DFT results

Calculations on a vacancy on the sulfur sublattice (VS) in Cu1 Ni1 S3 Sb1 (#19) (site 4a at 0.21 0.13 0.91) with r2SCAN with HSE06 band edges (remark: further charges may be stable) yield a (+1/0) CTL above the VBM of 0.43 eV and a donor ionization energy (+1/0) of 0.99 eV.

With r2SCAN+rVV10 shifted to the HSE06 gap, we obtain for C$_{15}$H$_{10}$ClNO (#2) a RI (long-wavelength limit) of 1.88, an electronic dielectric constant of 3.52, a real part of the complex refractive index at 589 nm of 1.95, a long-wavelength birefringence of 0.557, a birefringence at 589 nm of 0.655 and a ν$_d$ of 16.